Simulation summary

DFT (r2SCAN) gives TiPdPtAu [I-4m2] a (1/ρ)(dρ/dT) at room temperature of 0.36 % per K, a specific electrical resistance at 77 K of 1.6 micro-ohm cm, a 8 nm wire resistivity at room temperature along the best of three axes of 18 micro-ohm cm, a 300 K current-weighted mean free path of conduction electrons of 15 nm, a Drude relaxation time at room temperature of 26 fs and an electronic thermal conductivity κ_e at room temperature estimated using the Wiedemann-Franz law of 70 W/(m K). DFT (r2SCAN) gives Sc3As2S [Immm, No. 71] a (1/ρ)(dρ/dT) at room temperature of 0.39 % per K, a specific electrical resistance at 77 K of 1.6 micro-ohm cm, a 8 nm wire resistivity at room temperature along the best of three axes of 30 micro-ohm cm, a 300 K current-weighted mean free path of conduction electrons of 12 nm, a Drude relaxation time at room temperature of 16 fs and an electronic thermal conductivity κ_e at room temperature estimated using the Wiedemann-Franz law of 44 W/(m K). DFT (r2SCAN) predicts that Cu7Si [Fm-3m, No. 225] has a (1/ρ)(dρ/dT) at room temperature of 0.38 % per K, a specific electrical resistance at 77 K of 0.82 micro-ohm cm, a 8 nm wire resistivity at room temperature along the best of three axes of 22 micro-ohm cm, a 300 K current-weighted mean free path of conduction electrons of 20 nm, a Drude relaxation time at room temperature of 20 fs and an electronic thermal conductivity κ_e at room temperature estimated using the Wiedemann-Franz law of 120 W/(m K). DFT (r2SCAN) gives ZrCu2Zn3 [P6/mmm, No. 191] a (1/ρ)(dρ/dT) at room temperature of 0.35 % per K, a specific electrical resistance at 77 K of 5.1 micro-ohm cm, a 8 nm wire resistivity at room temperature along the best of three axes of 29 micro-ohm cm, a 300 K current-weighted mean free path of conduction electrons of 6.7 nm, a Drude relaxation time at room temperature of 9.1 fs and an electronic thermal conductivity κ_e at room temperature estimated using the Wiedemann-Franz law of 29 W/(m K).